{"compound": "CuAu-ordered CuAlSe₂", "space_group": "No. 115", "method": "r2SCAN meta-GGA", "unit cell volume [Å³]": 86.23, "number of atoms in the cell": 4}
{"compound": "CuIn5Te8", "space_group": "P-42m", "method": "r2SCAN+rVV10", "unit cell volume [Å³]": 477.8, "number of formula units Z": 1}
{"compound": "ordered Sn₀.₅Si₀.₅O₂", "space_group": "No. 5", "method": "PBEsol+D3", "remark": "doubtful: it relaxed to a cell whose proportions differ from the given one's by over 8%", "unit cell volume (24 atoms) [Å³]": 372.3, "volume per atom [Å³]": 15.51}
{"compound": "Ta₂CrMn₈Al", "space_group": "No. 8", "method": "r2SCAN meta-GGA", "unit cell volume (24 atoms) [Å³]": 336.0}
{"compound": "Mg₂Cd₃HgSe₆", "space_group": "No. 156", "method": "AM05", "unit cell volume (12 atoms) [Å³]": 335.8}
{"compound": "Li2SOH2", "space_group": "Pmn21", "method": "DFT (PBEsol)", "unit cell volume (12 atoms) [Å³]": 129.0}
{"compound": "BaSrPd₃P₃", "space_group": "No. 71", "method": "r2SCAN meta-GGA", "unit cell volume [Å³]": 637.8, "number of atoms in the cell": 32}
{"compound": "Ga2SeS", "space_group": "R3m", "method": "PBEsol+D3", "unit cell volume (hexagonal axes) [Å³]": 267.8, "number of atoms in the cell": 12, "volume per atom [Å³]": 22.32}
{"compound": "WIrO₄", "space_group": "No. 14", "method": "MACE-MPA-0 (machine-learned potential)", "unit cell volume [Å³]": 139.5, "number of atoms in the cell": 12, "volume per atom [Å³]": 11.63}
{"compound": "Zr₅Si₂C₂N₆", "space_group": "No. 166", "method": "r2SCAN meta-GGA", "unit cell volume (hexagonal axes, 45 atoms) [Å³]": 519.8, "volume per atom [Å³]": 11.55}
{"compound": "Sc2HfGa5", "space_group": "I4mm", "method": "DFT (PBEsol)", "unit cell volume (16 atoms) [Å³]": 279.8, "volume per atom [Å³]": 17.49}
{"compound": "ScIn₂YN₄", "space_group": "No. 156", "method": "DFT (PBEsol)", "unit cell volume (8 atoms) [Å³]": 123.6, "volume per atom [Å³]": 15.45}
{"compound": "Rb₆OBr₄", "space_group": "No. 167", "method": "r2SCAN meta-GGA", "unit cell volume (hexagonal axes) [Å³]": 2458, "number of atoms in the cell": 66}
{"compound": "Ga₄P₃As", "space_group": "No. 38", "method": "GFN1-xTB (tight binding)", "unit cell volume [Å³]": 365.3, "number of formula units Z": 2}
{"compound": "HfO", "space_group": "No. 189", "method": "SevenNet-l3i5 (machine-learned potential)", "unit cell volume [Å³]": 69.39, "number of formula units Z": 3}
{"compound": "ordered Zn₀.₂₅Cd₀.₇₅O", "space_group": "No. 215", "method": "MACE-MPA-0+D3(BJ) (machine-learned potential)", "unit cell volume [Å³]": 122.7, "number of atoms in the cell": 8}